When cubic SrSnO3 (Pm-3m) is calculated with SevenNet-l3i5 (machine-learned potential), the volume of the conventional unit cell is 69.50 Å³ and the number of formula units Z is 1.
When ZnInAsTe (R3m) is calculated with WC, the volume of the conventional unit cell (hexagonal axes) is 345.5 Å³ and the number of formula units Z is 3.
We ran DFT-r2SCAN on Ti₆Ta₅NbN₁₄ (P1) and found that its volume of the conventional unit cell is 274.0 Å³, its number of formula units Z is 1 and its volume per atom is 10.54 Å³.
When ZnIn2TeS3 (Pm) is calculated with r2SCAN+rVV10, the volume of the conventional unit cell is 353.8 Å³ and the number of formula units Z is 2.
When TiSnO4 (R-3m) is calculated with rigid-ion Morse (force field) (remark: doubtful: it relaxed to a cell whose proportions differ from the given one's by over 8%), the volume of the conventional unit cell (hexagonal axes, Z = 3) is 187.8 Å³.
When K2Sb2STe2Se (P1) is calculated with PET-OMat-S (machine-learned potential), the volume of the conventional unit cell is 305.3 Å³ and the number of formula units Z is 1.
When HfNb₂C₃ (P-3m1) is calculated with r2SCAN+rVV10, the volume of the conventional unit cell is 69.42 Å³ and the number of formula units Z is 1.
When ZnCr₄Se₈ (F-43m) is calculated with DFT-r2SCAN, the volume of the conventional unit cell (Z = 4) is 1102 Å³.
We ran DFT-PBE on HgZnSeTe (R3m) and found that its volume of the conventional unit cell (hexagonal axes, 12 atoms) is 359.6 Å³ and its volume per atom is 29.97 Å³.
When Na₃LaO₃ (Pm-3m) is calculated with DFT-HSE06, the volume of the conventional unit cell (7 atoms) is 114.6 Å³.
When Ba₂Cu (I4/mmm) is calculated with DFT-r2SCAN, the volume of the conventional unit cell (6 atoms) is 241.7 Å³.
We ran DFT-r2SCAN on Ba₇Co₂Ta₃Nb₂O₂₁ (R-3m) and found that its volume of the conventional unit cell (hexagonal axes, Z = 3) is 1445 Å³.